Simulation summary

According to DFT-r2SCAN, ScTe (P63/mmc) (+2% biaxial strain in the (0001) plane) has a strain component in the direction normal to (0001) of -2.006 %.
According to r2SCAN+D3(BJ), NbSn2S2Se4 (P3m1) (+1.2% biaxial strain in the (0001) plane) has a strain component in the direction normal to (0001) of -1.333 %.